Mg$_{2}$Sc$_{3}$MnS$_{8}$ (R$\bar{3}$m), under 3 GPa pressure by PBEsol → density of states within about 0.4 eV of the Fermi level 0.174 states/eV per atom, spin polarisation near the Fermi level 58.37 %, largest spin moment on one atom 3.552 μB
Ga4B2P5Sb (P3m1) by LAK → density of states within about 0.4 eV of the Fermi level 0.107 states/eV per atom
ZrTi$_{2}$C (C2/m) by MS-PBEl → density of states within about 0.4 eV of the Fermi level 0.893 states/eV per atom
Ir$_{3}$SiO$_{8}$ (Immm), at the lattice parameters of Ir$_{3}$RuO$_{8}$ by LDA → density of states within about 0.4 eV of the Fermi level 0.429 states/eV per atom
Ti$_{3}$C$_{2}$Ge MAX phase, (0001) biaxial strain, ε = +1.6% by HSE06 → density of states within about 0.4 eV of the Fermi level 0.264 states/eV per atom
Ni$_{3}$CuAl$_{2}$ (P4/mmm), neutral Ni on the Cu site (NiCu), cell size N$_{atoms}$ = 24 by SCAN+rVV10 (remark: doubtful: the average over energy may be far from the value at the Fermi level itself, and can even change the other way) → density of states within about 0.4 eV of the Fermi level 0.515 states/eV per atom
Pd$_{5}$CuAs (P4/mmm), substitutional Ge on the As site (GeAs), 1 out of 4 by BEEF-vdW → density of states within about 0.4 eV of the Fermi level 0.610 states/eV per atom
CaEu$_{3}$Sn$_{8}$ (P$\bar{3}$m1) by PBEsol → density of states within about 0.4 eV of the Fermi level 1.217 states/eV per atom, spin polarisation near the Fermi level 86.50 %, highest zone-centre vibration of the computed cell 170.6 cm⁻¹, largest spin moment on one atom 6.870 μB, energy of mixing from CaSn2 and EuSn2 in the P-3m1 structure 2.770 meV/atom